First-principles data

crystal; symmetry; theory; remark; result
Mn2NbHf; P4/mmm; MVS; other calculations of this phase find no net moment; magnetic moment 2.24 μB/formula unit
Mo2YN5; C2; r2SCAN+rVV10; -; net moment per formula unit 0.00 μB
fluorite-type SnO2; -; HSE; -; net magnetic moment 0.00 μB/formula unit
NiC2N2Se2; C2/m; PBEsol+SOC; another spin order may be lower; net magnetic moment 1.99 μB per formula unit
Eu2Cl5; C2/c; r2SCAN+rVV10; -; total spin moment 13.00 μB per formula unit
ScRhFeCd; F-43m; r²SCAN; another spin order may be lower; net moment 2.42 μB/formula unit
Bi5Cu4U2; I4/mmm; r2SCAN+SOC; not the ground state; total spin moment 4.92 μB per formula unit
RbNaCrO3; Cmcm; r²SCAN; another spin order may be lower; magnetic moment per formula unit 2.00 μB
MgSr3Si2O8; C2/c; r²SCAN; -; total spin moment 0.00 μB per formula unit
Mn20Li7O40; Cm; r2SCAN+U; the magnetic order is undecided; magnetic moment per formula unit 59.00 μB
Sn7Cs4Sb12; P-43n; r2SCAN+rVV10; -; magnetic moment 0.00 μB per formula unit
PbSr2B6S12; Cc; r²SCAN; -; net magnetic moment 0.00 μB per formula unit
CdZnSn2As4; I-4; HSE06+D3; -; total spin moment per formula unit 0.00 μB
Ba4K2Si2O9; I4/m; r²SCAN; -; magnetic moment per formula unit 0.00 μB
Mn2FePtNi4; Pmm2; GGA-PBEsol; another spin order may be lower; total spin moment 10.03 μB/formula unit
Ni4DySi; Cmmm; r²SCAN; 4f moments left out; magnetic moment per formula unit 0.00 μB
WNiSrBaO6; F-43m; r²SCAN; other calculations of this phase find no net moment; total spin moment 2.0 μB per formula unit
CoSn2I6; C2/m; LDA; another spin order may be lower; magnetic moment 3.00 μB per formula unit
Ni2Pt3Co2; I4mm; r2SCAN-L; another spin order may be lower; magnetic moment 5.97 μB per formula unit
Pt2Mn3; P4/mmm; WC; "not the ground state; doubtful"; total spin moment 8.99 μB/formula unit
Sn3Np; P4/mmm; HSE; -; net moment per formula unit 0.00 μB
CsAlVO(PO4)2·H2O; P21/c; r2SCAN+U; -; magnetic moment 0.00 μB/formula unit
InMn2W; P4/mmm; PBEsol+SOC; another spin order may be lower; total spin moment 0.79 μB per formula unit
PdLaP; P63/mmc; r²SCAN; -; net moment per formula unit 0.00 μB